| formula | space group | case | theory | result |
|---|---|---|---|---|
| CrLiGeS3 | P2_1/m, No. 11 | - | r2SCAN+rVV10 | in-plane effective electron mass m*e,∥ 1.9 m₀; conduction-band density-of-states effective mass 5.4 m₀; electron effective density of states (Nc) at 300 K 3.1e+20 cm⁻³; energy of the next same-spin conduction band above the lowest conduction band 0.01 eV; effective hole mass 1.4 m₀; intralayer hole effective mass 0.95 m₀ |
| γ′-GaSe | R-3m | holes | r2SCAN + spin-orbit coupling | maximum power factor divided by relaxation time at 300 K 5.2 ×10¹⁰ W/(m K² s); maximum power factor divided by relaxation time at 600 K 13 ×10¹⁰ W/(m K² s); maximum power factor divided by relaxation time at 900 K 22 ×10¹⁰ W/(m K² s) |
| Ga4Cu4Mg3 | Immm, No. 71 | - | DFT-r2SCAN | unscreened Drude plasma energy 6.16 eV; minimum Drude plasma frequency over polarization directions 5.15 eV; lowest plasmon energy 13.59 eV; −ε1/ε2 at 633 nm 0.92; total solar absorptance of an opaque surface 25 %; daylight transmission at 10 nm thickness 19 % |
| BeSrBa2O4 | P2_1/m, No. 11 | - | r2SCAN+rVV10 | total magnetic moment per atom 0.00 μ_B/atom |
| Y7CoCl12 | R-3 | - | r2SCAN+rVV10 | total magnetic moment per atom 0.00 μ_B/atom |
| ZnCd3Te4 | I-42m, No. 121 | electrons | r2SCAN + spin-orbit coupling | thermoelectric power at 600 K and a carrier density of 1e+18 cm⁻³ -290 μV/K; thermoelectric power at 600 K and a carrier density of 1e+19 cm⁻³ -122 μV/K |
| Zn2Cd5S6Se | R3m, No. 160 | uniaxial strain ∥ [0001]: -3% | DFT-r2SCAN | lattice constant a 4.119 Å; lattice parameter c 68.34 Å; theoretical density 4.782 g/cm^3; ⟨dNN⟩ 2.451 Å; shortest Zn–neighbor distance in the first coordination shell 2.305 Å; longest Zn bond length in the first coordination shell 2.484 Å |
| Ru2YGeSi | I4mm, No. 107 | - | MVS | density of states within about 0.2 eV of the Fermi energy 0.497 states/eV per atom |
| Nb3LaS6 | P6_322, No. 182 | temperature: 900, carriers: holes, doping: 19 | strained cells' stresses (r2SCAN+rVV10) | longitudinal elastic constant supplied to AMSET 155 GPa |
| In2Ag2La2Ba | R-3m, No. 166 | - | DFT-r2SCAN | σ_abs/V for a small spherical nanoparticle in water at λ = 400–700 nm 20 μm²/μm³; σ_abs/V for a small spherical nanoparticle in water at λ = 700–1350 nm 5.0 μm²/μm³ |
| SnRh3B | I4/mcm, No. 140 | - | DFT-r2SCAN | density of states at the Fermi level with spin-orbit coupling 0.27 per eV per atom |
| Tl2AsCl5 | I4mm, No. 107 | - | r2SCAN shifted to the HSE06 gap + spin-orbit coupling | real part of the refractive index at 589 nm with the electric field perpendicular to c 2.26; refractive index along the c axis at 589 nm 2.08 |